* O₉TaTc₂ (P-3m1), temperature: 300: PET-MAD, anharmonic (SCPH), static frequency at 300 K, on a structure that the potential relaxed and DFT didn't static-limit frequency of the softest q = 0 optical phonon at room temperature from SCPH with a machine-learned force field 118 cm^-1